* Ga1 Rh8 [#139], keeping the Mn8Ga lattice: DFT (PBEsol) density of states within about 0.2 eV of the Fermi level 1.071 states/eV per atom
* Cl15 Co1 Pa6 [#229]: r²SCAN+U+rVV10 volume 29.6 Å³ per atom
* Hf1 La2 N5 V1 [#36]: r²SCAN shifted to the HSE06 gap refractive index at 589 nm (along a) 3.24, refractive index at 589 nm (along b) 3.15, refractive index at 589 nm (along c) 2.97
* a-Si0.58Ca0.42O1.19N0.26: r²SCAN+rVV10 (remark: a learned potential made the glass; this method failed its lab check; its conductivities tend to be low) Allen-Feldman thermal conductivity (100 K) 0.461 W/(m K), Allen-Feldman thermal conductivity (150 K) 0.632 W/(m K), Allen-Feldman thermal conductivity (200 K) 0.743 W/(m K), Allen-Feldman thermal conductivity (250 K) 0.820 W/(m K), Allen-Feldman thermal conductivity (400 K) 0.947 W/(m K), Allen-Feldman thermal conductivity (500 K) 0.991 W/(m K)
* Ni12 Sb3 V1 [#123]: r2SCAN meta-GGA electrons per atom (filled shells, Sb 5p) 3.6, band centre from the Fermi level (filled shells, Sb 5p) -5.46 eV
* ordered Fe3Ga0.5Al0.5 [#123], lead-on-aluminum substitution, site fraction 1/4: SevenNet-l3i5 (machine-learned potential) substitution energy 2.78 eV
* ScPdIn2 [P4/mmm]: PET-MAD-S 1.6 (machine-learned potential) bulk modulus 82 GPa
* Cs2K2Mg4SbAs3 [I4mm], +0.75% biaxial strain in the (001) plane: PET-OMAD-S (machine-learned potential) energy relative to the unstrained cell 0.533 meV/atom, mean in-plane stress, positive in tension 0.366 GPa
* Cd1 Cu2 Se3 Sn1 Te1 [#8], indium-on-cadmium substitution: HSE06 hybrid DFT transition level above valence band (+1/0) 0.60 eV, transition level below conduction band (+1/0) 0.00 eV
* As1 Ba1 K3 Sc4 Se7 [#8]: r2SCAN meta-GGA volume 26.4 Å³ per atom
* In1 La1 Mg1 Sr1 [#99]: r2SCAN meta-GGA colour CIELAB (L*) 81, colour CIELAB (a*) -1, colour CIELAB (b*) 4, colour CIELAB (C*) 4
* Hf1 Se4 V1 [#12]: r²SCAN+rVV10 resistivity times mean free path along worst axis 662 ×10⁻¹⁶ Ω m², spin polarisation of current 10 %